Calculated properties

Formula; Symmetry; System; Theory; Remark; Result
trigonal WSeS; P-3m1; Pm_W center; hybrid DFT (HSE06); "further charges may be stable; 4f levels left out"; "(0/−) level relative to the valence band maximum 0.29 eV; (0/−) level's depth below the conduction band minimum 1.10 eV"
FeNi9Pt2; P4/mmm; -; r2SCAN + spin-orbit coupling; -; magnetic polarization J (spin only) 0.90 T